Simulation summary

| formula | space group | theory | remark | result |
|---|---|---|---|---|
| Al2GeNiO6 | R3 | r2SCAN+U | - | ω_max 790 cm^-1; highest zone-centre LO frequency 790 cm^-1; mean vibrational frequency 450 cm^-1; θ_D (from mean phonon frequency) 864 K; largest frequency gap in the phonon band structure 12 cm^-1; zero-point energy (ZPE) 83.7 meV per atom |
| AgBaO6Se2 | C2/c | r²SCAN | has imaginary modes; may be too low, without LO-TO splitting | ω_max 856 cm^-1 |
| As2Se2Te | C2/m | r2SCAN+rVV10 | - | ω_max 247 cm^-1; highest zone-centre LO frequency 246 cm^-1; mean vibrational frequency 127 cm^-1; θ_D (from mean phonon frequency) 243 K; largest frequency gap in the phonon band structure 0 cm^-1; zero-point energy (ZPE) 23.5 meV per atom |
| Ga4Sb2SeSn | I-42m | r2SCAN+rVV10 | - | ω_max 240 cm^-1; highest zone-centre LO frequency 240 cm^-1; mean vibrational frequency 145 cm^-1; θ_D (from mean phonon frequency) 279 K; largest frequency gap in the phonon band structure 9 cm^-1; zero-point energy (ZPE) 27.1 meV per atom |
| Ag2O5Te | Cc | r²SCAN | - | ω_max 761 cm^-1; highest zone-centre LO frequency 761 cm^-1; mean vibrational frequency 331 cm^-1; θ_D (from mean phonon frequency) 636 K; largest frequency gap in the phonon band structure 53 cm^-1; zero-point energy (ZPE) 61.6 meV per atom |
| Cl4CrNa2 | P21/c | r2SCAN+U | - | ω_max 333 cm^-1; highest zone-centre LO frequency 333 cm^-1; mean vibrational frequency 155 cm^-1; θ_D (from mean phonon frequency) 297 K; largest frequency gap in the phonon band structure 18 cm^-1; zero-point energy (ZPE) 28.8 meV per atom |